Calculations on rock-salt silver chloride (No. 225) with revPBE+D3(BJ) yield a volume of the unit cell (Z = 4) of 164.4 Å³.

With PW91, we obtain for orthorhombic TiWSi4 (No. 22) a volume of the unit cell of 336.4 Å³ and a number of formula units Z of 4.

With DFT-PBEsol, we obtain for trigonal Al3P2As (No. 156) a volume of the unit cell of 127.3 Å³, a number of atoms in the cell of 6 and a volume per atom of 21.22 Å³.

Calculations on AuTeH (P-1) with HSE06+D3(BJ) yield a volume of the unit cell (Z = 2) of 134.1 Å³.

Calculations on tetragonal LiUN2 (No. 141) with DFT (r2SCAN) yield a volume of the unit cell of 213.6 Å³ and a number of formula units Z of 4.

Calculations on trigonal BAl3N2P2 (No. 156) with DFT-PBEsol yield a volume of the unit cell of 112.7 Å³, a number of formula units Z of 1 and a volume per atom of 14.09 Å³.

With hybrid DFT (HSE06), we obtain for Mg32C15Sb (Im-3m) a volume of the unit cell of 1337 Å³ and a number of formula units Z of 2.

With DFT-PBE, we obtain for rhombohedral TiHfCN (No. 160) a volume of the unit cell (hexagonal axes, 12 atoms) of 132.9 Å³ and a volume per atom of 11.08 Å³.

Calculations on VCo5Al2 (R-3m) with HISS (remark: doubtful: the run may have ended in a false, metastable or unconverged electronic or spin state) yield a volume of the unit cell (hexagonal axes, 24 atoms) of 322.7 Å³ and a volume per atom of 13.45 Å³.

With DFT (r2SCAN), we obtain for phenacite-type germanium nitride a volume of the unit cell (14 atoms) of 173.1 Å³.

With DFT-PBEsol, we obtain for CeThO4 (R-3m) a volume of the unit cell (hexagonal axes, Z = 3) of 247.0 Å³.

Calculations on hexagonal In2AgCu (No. 187) with PET-OMat-S (machine-learned potential) yield a volume of the unit cell of 79.08 Å³ and a number of atoms in the cell of 4.

With r²SCAN+rVV10, we obtain for trigonal ZrSn2SSe5 (No. 156) a volume of the unit cell of 229.5 Å³, a number of atoms in the cell of 9 and a volume per atom of 25.50 Å³.

With PET-OMAD-S (machine-learned potential), we obtain for rhombohedral ordered Hf0.6Zr0.4N (No. 166) a volume of the unit cell (hexagonal axes) of 346.1 Å³, a number of atoms in the cell of 30 and a volume per atom of 11.54 Å³.

With rev-vdW-DF2, we obtain for trigonal Cs4HgTeF4 (No. 156) a volume of the unit cell of 879.3 Å³ and a number of atoms in the cell of 30.

With optB88-vdW, we obtain for trigonal Ca2IrZn6 (No. 164) a volume of the unit cell of 161.5 Å³ and a number of formula units Z of 1.

Calculations on monoclinic Ba2Pt2Au2BiAsSb2 (No. 6) with DFT (r2SCAN) yield a volume of the unit cell (Z = 1) of 251.6 Å³.

With DFT (r2SCAN), we obtain for orthorhombic HfPd (No. 62) a volume of the unit cell of 148.0 Å³ and a number of atoms in the cell of 8.

With r²SCANh, we obtain for triclinic Mg15Zn8GeSe16S8 (No. 1) a volume of the unit cell (48 atoms) of 1150 Å³ and a volume per atom of 23.96 Å³.

With EAM (force field), we obtain for hexagonal Ni3Pt (No. 194) a volume of the unit cell (Z = 2) of 91.41 Å³ and a volume per atom of 11.43 Å³.

Calculations on hexagonal cadmium sulfide with DFT-PBE yield a volume of the unit cell (Z = 2) of 103.7 Å³.

With DFT-PBEsol, we obtain for cubic Ce3InN (No. 221) a volume of the unit cell of 113.7 Å³, a number of formula units Z of 1 and a volume per atom of 22.73 Å³.

Calculations on triclinic Sr2Al7GaS14 (No. 1) with r²SCAN+rVV10 yield a volume of the unit cell of 576.6 Å³ and a number of atoms in the cell of 24.

With MS-B86bl, we obtain for rock-salt tantalum carbide (No. 225) a volume of the unit cell of 88.69 Å³ and a number of atoms in the cell of 8.